DFT results

Task: estimate the r2SCAN result for In2IrPt in No. 123.
Answer: conventional cell volume 68.72 Å³ and number of formula units Z 1

Task: estimate the LDA result for CsInO2 in P63/mmc.
Answer: conventional cell volume 128.6 Å³, number of atoms in the cell 8 and volume per atom 16.08 Å³

Q: What does r2SCAN give for CrMoTi2 in No. 65?
A: The conventional cell volume (8 atoms) is 126.2 Å³.

Task: estimate the r2SCAN result for NbO2 in No. 205.
Answer: conventional cell volume 129.0 Å³ and number of formula units Z 4

Q: What does LDA give for ordered In0.5Al0.5P0.5As0.5 in No. 115?
A: The conventional cell volume is 187.2 Å³ and the number of atoms in the cell is 8.

Task: estimate the PBE result for GeIr2Si in No. 31.
Answer: conventional cell volume 121.5 Å³, number of formula units Z 2 and volume per atom 15.19 Å³

Task: estimate the BEEF-vdW result for O2V in No. 186.
Answer: conventional cell volume 70.74 Å³ and number of atoms in the cell 6

Q: What does PBEsol give for BiGeSbTe4 in No. 12?
A: The conventional cell volume is 829.0 Å³ and the number of formula units Z is 4.

Q: What does r2SCAN+rVV10 give for BiInLi2 in No. 225?
A: The conventional cell volume (Z = 4) is 347.4 Å³.

Task: estimate the AM05 result for GeSe3Sn in No. 148.
Answer: conventional cell volume (hexagonal axes) 739.0 Å³ and number of formula units Z 6

Q: What does PET-OMAD-S+D3(BJ) (machine-learned potential) give for Mo4S7Se in No. 6?
A: The conventional cell volume is 199.0 Å³ and the number of formula units Z is 1.

Task: estimate the GFN1-xTB (tight binding) result for cubic BAs in F-43m.
Answer: conventional cell volume 104.5 Å³ and number of formula units Z 4

Q: What does r2SCAN+rVV10 give for Cs2S in No. 62?
A: The conventional cell volume is 467.8 Å³ and the number of formula units Z is 4.

Q: What does PET-OMat-S (machine-learned potential) give for GaF3 in R-3c?
A: The conventional cell volume (hexagonal axes) is 299.0 Å³ and the number of atoms in the cell is 24.

Task: estimate the HSE06 result for Co2MnSn in No. 123 (remark: doubtful).
Answer: conventional cell volume (4 atoms) 58.39 Å³ and volume per atom 14.60 Å³

Q: What does N12 give for CuSScSe in No. 12?
A: The conventional cell volume is 300.1 Å³, the number of formula units Z is 4 and the volume per atom is 18.76 Å³.

Task: estimate the r2SCAN+rVV10 result for Na3C26(BH4)2 in P3.
Answer: conventional cell volume 741.0 Å³, number of formula units Z 2 and volume per atom 9.500 Å³

Task: estimate the PET-MAD-S 1.6 (machine-learned potential) result for BeSn2Te4Zn in No. 12.
Answer: conventional cell volume 422.4 Å³, number of formula units Z 2 and volume per atom 26.40 Å³

Q: What does PBE give for Al4Fe4Sr3 in No. 217?
A: The conventional cell volume (22 atoms) is 469.3 Å³ and the volume per atom is 21.33 Å³.

Task: estimate the HSE06 result for C5Mo2Si2Ti in No. 156.
Answer: conventional cell volume (Z = 1) 116.6 Å³

Task: estimate the rev-vdW-DF2 result for TaTiSe4 in P2/m.
Answer: conventional cell volume (6 atoms) 130.3 Å³ and volume per atom 21.72 Å³

Task: estimate the PBEsol result for CN4SiSr2 in No. 12.
Answer: conventional cell volume 282.8 Å³ and number of atoms in the cell 16

Q: What does r2SCAN+rVV10 give for V4Se4S5I4 in P4/nmm?
A: The conventional cell volume (Z = 2) is 956.8 Å³.

Q: What does SevenNet-l3i5 (machine-learned potential) give for Ni4S4Ti in No. 121?
A: The conventional cell volume (Z = 2) is 282.9 Å³.

Q: What does r2SCAN give for Hf3Ir in No. 223?
A: The conventional cell volume is 152.2 Å³ and the number of formula units Z is 2.

Task: estimate the r2SCAN result for AlN3PSb3 in No. 156.
Answer: conventional cell volume (Z = 1) 166.5 Å³ and volume per atom 20.81 Å³

Task: estimate the PBEsol result for Hf2S in No. 194.
Answer: conventional cell volume 113.1 Å³ and number of formula units Z 2

Task: estimate the r2SCAN+rVV10 result for Cs2CuInCl6 in P4/mmm.
Answer: conventional cell volume 263.7 Å³ and number of atoms in the cell 10

Task: estimate the BEEF-vdW result for NiOsSc2 in No. 123.
Answer: conventional cell volume 65.67 Å³ and number of formula units Z 1

Task: estimate the GAM result for Cs2KRbS2 in P-4m2.
Answer: conventional cell volume 259.4 Å³ and number of atoms in the cell 6

Task: estimate the r2SCAN result for Ge5MnSeTe6 in No. 160.
Answer: conventional cell volume (hexagonal axes, 39 atoms) 1065 Å³

Task: estimate the PBE+D3(BJ) result for InS in No. 160.
Answer: conventional cell volume (hexagonal axes) 314.2 Å³ and number of atoms in the cell 12